First-principles data

At the PBEsol+DMFT level, NbV (space group Cmmm) shows an electronic heat capacity coefficient of 9.782 mJ/(mol K²). When Nb0.5V0.5 (alloy, Im-3m) is measured, the Sommerfeld coefficient is 8.16 mJ/(mol K²).
At the PBEsol+DMFT level, an Al₂CoTi(112̄0) slab (space group R3̄m) (4.1 Å thick) shows an electronic heat capacity coefficient of 41.92 mJ/(mol K²).
According to r²SCAN, AlNi₅ (space group P6̄2m) has an E_above_hull of 57 meV/atom, a cohesive energy per atom of 4.70 eV atom⁻¹, a total density of states (TDOS) at E_F of 1.02 per eV per atom, an unenhanced Sommerfeld coefficient γ of 14.40 mJ/(mol K²) and a density ρ of 8.19 g/cm^3.
At the r²SCAN level, MgYLa (space group Cmcm) shows an E_above_hull of 28 meV/atom, a cohesive energy per atom of 3.31 eV atom⁻¹, a total density of states (TDOS) at E_F of 0.92 per eV per atom, an unenhanced Sommerfeld coefficient γ of 6.48 mJ/(mol K²) and a density ρ of 4.43 g/cm^3.
According to r2SCAN+rVV10, C₁₂H₈CdN₁₀S₂ (space group Aea2) has a phonon entropy at 50 K of 69 J/(mol K), a phonon entropy at 100 K of 172 J/(mol K), a phonon entropy at 200 K of 327 J/(mol K), a phonon entropy at 298 K of 452 J/(mol K), a phonon entropy at 600 K of 772 J/(mol K) and a phonon entropy at 1000 K of 1089 J/(mol K).
According to r²SCAN, MgCaS₂ (space group R3̄m) has an entropy at 298.15 K of 105.36 J/(mol K).
According to r2SCAN+rVV10, LuCsS₂ (space group P6₃/mmc) has a heat capacity C_v at 50 K of 36.0 J/(mol K), a heat capacity C_v at 100 K of 65.6 J/(mol K), a heat capacity C_v at 200 K of 88.0 J/(mol K), a heat capacity C_v at 298 K of 94.0 J/(mol K), a heat capacity C_v at 600 K of 98.4 J/(mol K) and a heat capacity C_v at 1000 K of 99.2 J/(mol K).
At the PBEsol level, GaAg₃ (space group P6̄m2) shows a lowest ω_opt(Γ) (< 0 if imaginary) of 56.79 cm^-1, a mean linear thermal expansivity at 300 K of 18.97 ppm/°C, an in-plane (⊥ c) coefficient of linear thermal expansion at 300 K of 18.89 ppm/°C, a c-axis coefficient of thermal expansion (CTE) at 300 K of 19.14 ppm/°C, a Gruneisen gamma at 300 K of 2.520 and an isobaric heat capacity at 300 K of 102.08 J/(mol K).